monoclinic rubidium sodium vanadium oxide RbNaV2O6 (No. 15) by r2SCAN+SOC → valence-band spin splitting 0.00 meV, valence-band linear Rashba/Dresselhaus spin-splitting coefficient 0.00 eV Å, conduction band spin-splitting energy 0.00 meV, spin-splitting coefficient α_CB 0.00 eV Å
orthorhombic lead titanium oxide Pb2TiO4 (No. 62), p-type conduction by HSE06+SOC → absolute Seebeck coefficient S(T = 600 K) at doping level N = 1e+18 cm⁻³ 697 μV K⁻¹, absolute Seebeck coefficient S(T = 600 K) at doping level N = 1e+19 cm⁻³ 499 μV K⁻¹, absolute Seebeck coefficient S(T = 600 K) at doping level N = 1e+20 cm⁻³ 303 μV K⁻¹, absolute Seebeck coefficient S(T = 600 K) at doping level N = 1e+21 cm⁻³ 124 μV K⁻¹